Calculated properties

CaRhSi3 in #107 by PBEsol+DMFT → electronic heat capacity coefficient γ 4.695 mJ/(mol K²)